DFT results

At the r2SCAN level, a (100)-oriented Ga4Ba3Si2 surface in C2/m (half a plane of Ba termination above Ga and Si) shows a work function of 2.5 eV.
According to PBEsol, a (0001)-oriented Pt3Np surface in P6_3/mmc has a work function of 4.4 eV.
At the r2SCAN level, a (130)-oriented W2ZrN4 surface in Pnnm shows a work function of 4.3 eV.
At the r2SCAN level, a (201)-oriented Cr2Ta2C3 surface in C2/m shows a work function of 3.9 eV.
According to r2SCAN, a (111)-oriented GaCu3La2 surface in Fmmm (CuGa termination above 2 La) has a work function of 3.5 eV.
According to r2SCAN, a (001)-oriented AlGaFe6 surface in P4/mmm (FeGa termination above 2 Fe) has a work function of 4.6 eV.
At the LDA level, a (110)-oriented surface of germanium ditelluride (GeTe2) in I-42d (12.3-Å-thick slab) (remark: doubtful) shows a work function of 5.0 eV.
According to r2SCAN, a (110)-oriented Sn4Co surface in I4_1/acd (4.3-Å-thick slab) has a work function of 4.4 eV.
According to rVV10, a sheet of TaMoS4 in Pmma (2 layers) has a work function of 6.1 eV.
According to LDA, a (001)-oriented In5Ir2 surface in C2/c (3.8-Å-thick slab) has a work function of 4.1 eV.
According to LDA, a thin film exposing the (100) face of GaZnCuIr (thickness: approx. 10 Å) has a work function of 4.6 eV.
At the PBEsol level, a (100)-oriented Ti5HfC4 surface in C2/m shows a work function of 3.7 eV.
At the r2SCAN level, the (001) surface of Eu3NbO6 in P21/c (ending in O over O and EuNb) shows a work function of 3.0 eV.
According to r2SCAN, a (221)-oriented Pd13Te2 surface in P-1 has a work function of 5.0 eV.
According to HSE06, a thin film exposing the (110) face of CuAu2Ta (t ≈ 8 Å, outermost Au atoms replaced with Pd) has a work function of 4.3 eV.
At the r2SCAN level, a (100)-oriented Pd8Ge surface in I4/mmm (Pd2Ge termination above 3 Pd) shows a work function of 4.7 eV.